Calculated properties

With LDA, we obtain for 1T-NbS2 (P-3m1) a volume of the unit cell (3 atoms) of 53.62 Å³.
Calculations on KSrCeSbO6 (R3) with r2SCAN+rVV10 yield a volume of the unit cell (hexagonal axes, 30 atoms) of 432.3 Å³.
Calculations on hexagonal Gd2O3 with rigid-ion Morse (force field) yield a volume of the unit cell of 74.33 Å³, a number of atoms in the cell of 5 and a volume per atom of 14.87 Å³.
With PBEsol+D3, we obtain for InAl2As2Bi (P3m1) a volume of the unit cell (6 atoms) of 163.9 Å³.
With r2SCAN+rVV10, we obtain for K3Pt2Tl3 (P-62m) a volume of the unit cell of 246.2 Å³, a number of formula units Z of 1 and a volume per atom of 30.77 Å³.
Calculations on Au2In (P63/mmc) with GGA-PBEsol yield a volume of the unit cell of 111.4 Å³ and a number of atoms in the cell of 6.
Calculations on BaSrNiSbO6 (F-43m) with GGA-PBEsol yield a volume of the unit cell (40 atoms) of 496.6 Å³.
Calculations on LaCeO3 (P3m1) with CHGNet 0.3.0 (machine-learned potential) yield a volume of the unit cell (5 atoms) of 80.24 Å³.